At the HSE06 level, Sc3S2 [No. 166] shows a cell volume (hexagonal axes) of 291.2 Å³, a number of atoms in the cell of 15 and a volume per atom of 19.41 Å³. According to HSE06, MgCdZn2O4 [I-42m] has a cell volume (16 atoms) of 205.8 Å³. At the HSE06 level, GeB3 [No. 74] shows a cell volume (64 atoms) of 677.8 Å³. At the LDA level, Pd [Fm-3m] shows a cell volume of 56.94 Å³, a number of atoms in the cell of 4 and a volume per atom of 14.23 Å³. According to r2SCAN, LaRh2Si2N [I4/mmm] has a cell volume (Z = 2) of 190.3 Å³. At the LDA level, YNi4Sn6 [No. 121] shows a cell volume of 404.9 Å³ and a number of formula units Z of 2. At the r2SCAN level, Zr3TiFe2Al6 [No. 160] (remark: doubtful) shows a cell volume (hexagonal axes) of 595.8 Å³ and a number of formula units Z of 3. According to r2SCAN, D023 hafnium trialuminide has a cell volume (Z = 4) of 270.6 Å³. At the r2SCAN level, stannite-type Cu2CdSiTe4 shows a cell volume of 448.3 Å³, a number of formula units Z of 2 and a volume per atom of 28.02 Å³. At the r2SCAN+D4 level, IrTeI [No. 156] shows a cell volume (Z = 1) of 84.66 Å³ and a volume per atom of 28.22 Å³. According to PBEsol, ZrCo2 [No. 227] has a cell volume of 314.3 Å³, a number of atoms in the cell of 24 and a volume per atom of 13.10 Å³. According to PET-MAD-S 1.6 (machine-learned potential), Tl2InCl3 [No. 65] has a cell volume (Z = 2) of 337.1 Å³. According to PBE, Ho4Mn3Sb2Bi6 [No. 115] has a cell volume of 396.9 Å³, a number of atoms in the cell of 15 and a volume per atom of 26.46 Å³. At the r2SCAN level, MgYAg2 [No. 123] shows a cell volume of 84.35 Å³ and a number of formula units Z of 1. According to r2SCAN+rVV10, Au5SbS4 [No. 2] has a cell volume of 467.2 Å³ and a number of atoms in the cell of 20. At the LDA level, Ta3Ru3P2 [No. 6] shows a cell volume (8 atoms) of 117.3 Å³.